Computed values

InPd (R-3m, #166)
functional: r2SCAN+rVV10
volume of the conventional unit cell (hexagonal axes): 107.3 Å³
number of atoms in the cell: 6
volume per atom: 17.88 Å³

SiSe2 (C2/c)
functional: SevenNet-0+D3(BJ) (machine-learned potential)
volume of the conventional unit cell (Z = 4): 319.4 Å³
volume per atom: 26.61 Å³

WC-type chromium monocarbide
functional: PBEsol
volume of the conventional unit cell: 16.16 Å³
number of atoms in the cell: 2

CaEr2S3 (P-3m1)
functional: PET-OMat-S (machine-learned potential)
volume of the conventional unit cell (6 atoms): 127.2 Å³
volume per atom: 21.20 Å³